DFT results

orthorhombic In$_{4}$Te$_{3}$ (tetraindium tritelluride) (#58), (101)-oriented surface
functional: r2SCAN+rVV10
surface energy per unit area: 0.4 J m⁻²

BaSr2NiO4 (C2/c)
functional: DFT (r2SCAN)
lowest optical phonon frequency at Γ (imaginary shown as negative): -327.2 cm-1

tetragonal ordered Ta$_{1.5}$Nb$_{0.5}$VC$_{3}$ (#99)
functional: OFR2
V/N: 10 Å3/atom

orthorhombic AlPb$_{2}$NbO$_{6}$ (#38)
functional: MACE-MPA-0 (machine-learned potential)
formation energy from the elements: -2.2 eV atom⁻¹

triclinic TlC$_{3}$H$_{2}$Se (#2), CB electrons
functional: HSE06 + spin-orbit coupling
thermoelectric power (TEP) at 900 K with doping of 1e+18 per cubic centimetre: -672 μV K⁻¹
thermoelectric power (TEP) at 900 K with doping of 1e+19 per cubic centimetre: -474 μV K⁻¹
thermoelectric power (TEP) at 900 K with doping of 1e+20 per cubic centimetre: -286 μV K⁻¹
thermoelectric power (TEP) at 900 K with doping of 1e+21 per cubic centimetre: -124 μV K⁻¹

tetragonal BaCa$_{4}$Ge$_{3}$ (#123)
functional: DFT (r2SCAN)
formation energy from the elements: -0.6 eV atom⁻¹

palladosilicide (palladium silicide)
functional: DFT (r2SCAN)
imaginary part of the interband dielectric function at 3 eV: 14
imaginary part of the interband dielectric function at 5 eV: 7.4

orthorhombic EuB$_{4}$O$_{7}$ (europium(II) tetraborate) (#31), temp. 600 K
functional: DFT (r2SCAN)
third-order anharmonic force in classically sampled thermal configurations as a percent of the harmonic force: 15
percentage contribution of four-phonon processes to the scattering of heat-carrying phonons: 9
wave-like tunneling share of κ$_{L}$ in percent: 14

Sc3AsSe (P21/m)
functional: DFT (r2SCAN)
elastic stiffness constant C$_{44}$: 48.6 GPa
elastic stiffness constant C$_{55}$: 19.8 GPa
elastic stiffness constant C$_{66}$: 74.1 GPa
elastic stiffness constant C$_{15}$: 5.0 GPa
elastic stiffness constant C$_{25}$: 3.5 GPa
elastic stiffness constant C$_{35}$: 2.6 GPa

hexagonal Zr$_{6}$CuIn$_{2}$ (#189)
functional: DFT (r2SCAN)
average partial charge on zirconium by Bader partitioning: 0.85 e
average partial charge on copper by Bader partitioning: -1.96 e
average partial charge on indium by Bader partitioning: -1.58 e

rhombohedral MgCrV$_{3}$S$_{8}$ (#160)
functional: DFT (r2SCAN)
m(Cr): 2.76 μB
m(V): 1.34 μB

tetragonal MnPdCuGe$_{2}$ (#119)
functional: HSE03
electronic density of states near the Fermi level (within about 0.2 eV): 0.305 states/eV per atom
DOS spin polarization near E$_{F}$: 8.07 %
largest local spin magnetic moment μ$_{spin}$: 4.503 μB